DFT results

According to r2SCAN shifted to the HSE06 gap, In6Sn8S19 (space group P1) has a theoretical E_onset − Eg of 0.42 eV, a photon energy at which the direct absorption coefficient reaches 10 μm⁻¹ of 2.26 eV, a direct absorption coefficient at 589 nm of 5.8 per μm and a theoretical maximum power conversion efficiency of a 0.5 μm thick solar cell from direct absorption of 22.7 %.